compound; space group; method; result
magnesium zinc telluride (MgZn3Te4); #121; HSEsol; "conventional cell volume 467.2 Å³; number of atoms in the cell 16"
intermetallic Ti2Co3Ir; #31; DFT-PBEsol; conventional cell volume (12 atoms) 147.3 Å³
intermetallic MoRu3Al2; #123; AM05; "cell volume V 81.82 Å³; number of formula units Z 1; volume per atom 13.64 Å³"
barium zirconium titanium oxide (Ba2ZrTiO6); #225; SevenNet-l3i5 (machine-learned potential); "unit cell volume 568.0 Å³; number of formula units Z 4"
Al1 Ga2 In1 Ru8 Sc4; #139; DFT-PBEsol; "unit cell volume 477.9 Å³; number of formula units Z 2"
rhenium carbide (Re3C); #63; DFT-PBEsol; volume of the conventional unit cell (16 atoms) 194.5 Å³
Cs1 Ge1 Rb1 S4 Th1; #10; MACE-MPA-0 (machine-learned potential); "volume of the conventional unit cell 240.0 Å³; number of atoms in the cell 8"
intermetallic Y3MgRu2; #123; DFT (r2SCAN); "unit cell volume (Z = 1) 135.5 Å³; volume per atom 22.58 Å³"
strontium carbonate; #40; DFT (r2SCAN); "conventional cell volume 281.4 Å³; number of formula units Z 4"
LiCa2Si2; P4/mbm; DFT (r2SCAN); cell volume (Z = 2) 237.0 Å³
samarium europium nickel carbide (Sm4EuNi3C); #59; DFT (r2SCAN); "unit cell volume 1629 Å³; number of formula units Z 8; volume per atom 22.63 Å³"
F6 N1 Nb1 O2; #65; r²SCAN+rVV10; "unit-cell volume 259.6 Å³; number of atoms in the cell 20"
delafossite AgAlO2; R-3m; r²SCAN+D3(BJ); "unit cell volume (hexagonal axes) 130.6 Å³; number of formula units Z 3"
cesium zirconium selenide (CsZr2Se6); #71; r²SCAN+rVV10; "unit cell volume 477.7 Å³; number of formula units Z 2"
potassium copper zinc fluoride (KCuZnF6); #74; DFT (r2SCAN); "volume of the conventional unit cell 519.8 Å³; number of atoms in the cell 36; volume per atom 14.44 Å³"
ZnAu2SiTe4; I-4; hybrid DFT (HSE06); "unit cell volume 468.5 Å³; number of atoms in the cell 16"
hafnium boride (Hf2B); #164; DFT (r2SCAN); "unit cell volume 97.92 Å³; number of atoms in the cell 6"
lithium tellurite; #35; MACE-MPA-0+D3(BJ) (machine-learned potential); "cell volume 162.6 Å³; number of atoms in the cell 12"
K2NiF4-type Sr2MnO4; -; MACE-MPA-0 (machine-learned potential); volume of the conventional unit cell (14 atoms) 190.1 Å³
K2RuCl6; P-3m1; DFT (LDA); "unit cell volume 202.8 Å³; number of formula units Z 1; volume per atom 22.53 Å³"
intermetallic RuCu5; #65; MACE-MPA-0 (machine-learned potential); "conventional cell volume 149.1 Å³; number of atoms in the cell 12"
intermetallic VZn3; #63; SevenNet-0 (machine-learned potential); "cell volume 232.0 Å³; number of atoms in the cell 16"
Ge3 Si1; #115; DFT (LDA); "cell volume 84.76 Å³; number of formula units Z 1"
Br2 Mg1 Pt1 Te2; #164; r²SCAN+rVV10; cell volume (Z = 1) 168.1 Å³
iron; #225; PET-OMat-S (machine-learned potential); volume of the unit cell (4 atoms) 41.30 Å³
C5 Sn3; #160; N12; "unit cell volume (hexagonal axes) 325.1 Å³; number of formula units Z 3; volume per atom 13.55 Å³"
strontium gallate; #166; hybrid DFT (HSE06); "cell volume V (hexagonal axes, 21 atoms) 281.4 Å³; volume per atom 13.40 Å³"
La1 N1 Rh2 Si2; #139; hybrid DFT (HSE06); "unit cell volume (Z = 2) 188.0 Å³; volume per atom 15.67 Å³"
cubic fluorite tin dioxide; -; DFT-PBE; "unit cell volume 136.5 Å³; number of atoms in the cell 12"
intermetallic CaZn2In; #225; DFT-PBEsol; "volume of the unit cell 315.4 Å³; number of formula units Z 4"
Cd2MnZnSe4; Cm; DFT-PBE; unit-cell volume (16 atoms) 434.1 Å³
niobium aluminum arsenide (Nb5AlAs2); #140; DFT (r2SCAN); "volume of the conventional unit cell 532.8 Å³; number of formula units Z 4"